Calculated properties

BaCaGe (Pnma) by DFT (r2SCAN) → energy above hull (E_hull) 0.0 meV per atom, cohesive energy 3.38 eV per atom, crystallographic density Dx 4.15 g/cm^3
Mg4CdS5 (I-4m2), S on Cd's site by hybrid DFT (HSE06) → trap level Et − Ev (+/2+) 0.35 eV, trap depth Ec − Et (+/2+) 3.39 eV, trap level Et − Ev (0/+) 1.08 eV, trap depth Ec − Et (0/+) 2.66 eV, trap level Et − Ev (−/0) 2.30 eV, trap depth Ec − Et (−/0) 1.44 eV
C12H14O7 (P21) by r²SCAN+rVV10 → energy above hull (E_hull) 261 meV per atom, cohesive energy 4.82 eV per atom, crystallographic density Dx 1.59 g/cm^3
non-crystalline Si14C71H15 (density 2.812 g/cm³) by r²SCAN+rVV10 (remark: a learned potential made the glass; the glass is under strong stress) → harmonic heat capacity at 500 K 1.21 J/g·K, harmonic heat capacity at 600 K 1.36 J/g·K
crystalline MoTaC2 gate on a-HfO2 by r²SCAN with HSE06 band edges (remark: a learned potential made the glass; doubtful) → p-type barrier height 3.801 eV
KBaB5O9 (P21/c), on the r2SCAN structure by DD-RSH-CAM with spin-orbit coupling → calculated energy gap 9.5 eV
PtSr2Zn (P4/mmm) by PET-OMAD-S (machine-learned potential) → lowest optical phonon frequency at Γ (imaginary shown as negative) 66.57 cm^-1
Al6O12Sr4Te sodalite by DD-r²SCANH with spin-orbit coupling → calculated energy gap 5.0 eV
Cu3Ni3Ta2 (P-6m2) by DFT (PBEsol) → average volume per atom 12 Å³ per atom
AuFe2Ni3 (P4/mmm) by SevenNet-l3i5 (machine-learned potential) → lowest optical phonon frequency at Γ (imaginary shown as negative) 73.12 cm^-1
Al16Li16Se39Zn8 (P1), (01-1) face by r²SCAN+rVV10 (remark: may be polar) → E_surf 0.7 J/m²
Bi2O4Sr (C2/m), point defect Pb_Bi, Wyckoff 4i, x = 0.42, y = 0, z = 0.73, growth conditions giving the defect its lowest formation energy by r²SCAN+rVV10 with HSE06 band edges → energy of defect formation with the Fermi level at the gap centre 0.35 eV